DFT results

trigonal InAl3Ga2As6 (indium aluminum gallium arsenide) (space group P3m1) was studied in DFT (PBEsol) (remark: doubtful), where its unit-cell volume (Z = 1) equals 284.1 Å³.
Within r2SCAN meta-GGA, RuPo2 (space group Pa-3) is found to have a unit-cell volume (12 atoms) of 299.5 Å³.
orthorhombic Li-Mg-Sn compound LiMg14Sn (space group Amm2) was studied in PET-OMat-S (machine-learned potential), where its unit-cell volume (Z = 2) equals 721.5 Å³.
Within rVV10, monoclinic CaMgRb2I6 (calcium magnesium rubidium iodide) (space group Pm) is found to have a unit-cell volume of 411.7 Å³ and a number of formula units Z of 1.